Computed values

Formula & Space group & Theory & Result \\
\hline
La-Zn-In compound La$_{2}$Zn$_{7}$In & P$\bar{4}$m2, #115 & r2SCAN & plasma frequency 4.6 eV; ⟨v_F²⟩^(1/2) 0.52 ×10⁶ m/s; electron–phonon coupling-weighted log-average phonon energy ħω_log 9.9 meV; Allen–Dynes root-mean-square phonon frequency ω$_{2}$ 12 meV; Eliashberg function moment 2∫ω α²F(ω) dω 100 meV²; phonon energy at which the cumulative electron-phonon coupling λ(ω) reaches half its total 10 meV \\
CaZnSn & P63mc & PBEsol + SOC & plasma frequency 2.2 eV; ⟨v_F²⟩^(1/2) 0.59 ×10⁶ m/s; electron–phonon coupling-weighted log-average phonon energy ħω_log 13 meV; Allen–Dynes root-mean-square phonon frequency ω$_{2}$ 16 meV; Eliashberg function moment 2∫ω α²F(ω) dω 27 meV²; phonon energy at which the cumulative electron-phonon coupling λ(ω) reaches half its total 13 meV \\
yttrium zirconium nitride (YZr$_{2}$N$_{3}$) & I4/mmm, #139 & r2SCAN & plasma frequency 6.3 eV; ⟨v_F²⟩^(1/2) 0.88 ×10⁶ m/s; Fermi-level density of states g(E$_{F}$) summed over spin 0.25 per eV per atom; electron–phonon coupling constant λ 0.70; transport EPC parameter 0.88; phonon energy ħω where cumulative λ$_{tr}$(ω) reaches λ$_{tr}$/2 24 meV \\
lithium iridium silicide (Li$_{2}$IrSi$_{3}$) & P6$_{3}$/mmc, #194 & PBEsol + SOC & plasma frequency 3.9 eV; ⟨v_F²⟩^(1/2) 0.55 ×10⁶ m/s; electron–phonon coupling-weighted log-average phonon energy ħω_log 24 meV; Allen–Dynes root-mean-square phonon frequency ω$_{2}$ 30 meV; Eliashberg function moment 2∫ω α²F(ω) dω 460 meV²; phonon energy at which the cumulative electron-phonon coupling λ(ω) reaches half its total 25 meV \\
alpha′-CoFe & - & PBEsol & Drude plasma energy ħω_p in the majority-spin channel 5.6 eV; majority-spin DOS at E$_{F}$ 0.15 per eV per atom; majority-spin electron–phonon coupling constant λ 0.081; transport e-ph coupling strength of majority-spin electrons 0.076; Drude plasma energy ħω_p in the minority-spin channel 3.0 eV; minority-spin electronic density of states N_↓(E$_{F}$) 0.63 per eV per atom \\
TiW7 & P4/mmm & PBEsol + SOC & plasma frequency 5.9 eV; ⟨v_F²⟩^(1/2) 0.72 ×10⁶ m/s; Fermi-level density of states g(E$_{F}$) summed over spin 0.40 per eV per atom; electron–phonon coupling constant λ 0.18; transport EPC parameter 0.19; phonon energy ħω where cumulative λ$_{tr}$(ω) reaches λ$_{tr}$/2 21 meV \\
zirconium sulfide (Zr$_{2}$S) & Pnnm, #58 & PBEsol & plasma frequency 1.9 eV; ⟨v_F²⟩^(1/2) 0.20 ×10⁶ m/s; Fermi-level density of states g(E$_{F}$) summed over spin 0.60 per eV per atom; electron–phonon coupling constant λ 0.39; transport EPC parameter 0.40; phonon energy ħω where cumulative λ$_{tr}$(ω) reaches λ$_{tr}$/2 19 meV \\
barium platinum phosphide (BaPtP) & P2$_{1}$3, #198 & r2SCAN & plasma frequency 1.7 eV; ⟨v_F²⟩^(1/2) 0.30 ×10⁶ m/s; electron–phonon coupling-weighted log-average phonon energy ħω_log 16 meV; Allen–Dynes root-mean-square phonon frequency ω$_{2}$ 22 meV; Eliashberg function moment 2∫ω α²F(ω) dω 150 meV²; phonon energy at which the cumulative electron-phonon coupling λ(ω) reaches half its total 14 meV \\
niobium nickel arsenide (NbNiAs) & Pnma, #62 & r2SCAN & plasma frequency 2.1 eV; ⟨v_F²⟩^(1/2) 0.43 ×10⁶ m/s; electron–phonon coupling-weighted log-average phonon energy ħω_log 17 meV; Allen–Dynes root-mean-square phonon frequency ω$_{2}$ 20 meV; Eliashberg function moment 2∫ω α²F(ω) dω 44 meV²; phonon energy at which the cumulative electron-phonon coupling λ(ω) reaches half its total 18 meV \\
Sc$_{4}$As$_{2}$PS & P2/m, #10 & r2SCAN & plasma frequency 4.0 eV; ⟨v_F²⟩^(1/2) 0.71 ×10⁶ m/s; electron–phonon coupling-weighted log-average phonon energy ħω_log 26 meV; Allen–Dynes root-mean-square phonon frequency ω$_{2}$ 29 meV; Eliashberg function moment 2∫ω α²F(ω) dω 150 meV²; phonon energy at which the cumulative electron-phonon coupling λ(ω) reaches half its total 29 meV \\
Ca-Ag-Zn compound CaAg$_{4}$Zn$_{2}$ & I4/mmm, #139 & r2SCAN & ħω_p,a 5.9 eV; Drude plasma energy ħω_p in the c direction 6.4 eV \\
Sc5Bi4Se & I4/mmm & r2SCAN & plasma frequency 2.6 eV; ⟨v_F²⟩^(1/2) 0.48 ×10⁶ m/s; Fermi-level density of states g(E$_{F}$) summed over spin 0.29 per eV per atom; electron–phonon coupling constant λ 0.37; transport EPC parameter 0.48; phonon energy ħω where cumulative λ$_{tr}$(ω) reaches λ$_{tr}$/2 9.1 meV \\